DFT results

With r2SCAN, we obtain for Cd2GeO4 [Fddd] a calculated band gap of 1.65 eV. Measurements on Cd2GeO4 (amorphous) find an optical gap of 3.4 eV.
With PET-OMAD-S (machine-learned potential), we obtain for calcite-type InBO3 [R-3c] (remark: without LO-TO splitting) a highest optical phonon frequency at Γ of 1212 cm-1.
Calculations on Ba$_2$CuSi$_2$O$_7$ [P-42$_1$m, no. 113] with r2SCAN yield an E$_{form}$ of -2.81 eV per atom.
With PBE, we obtain for Co$_2$Ir [Pnma, no. 62] a mean atomic volume of 12.2 Å³ per atom.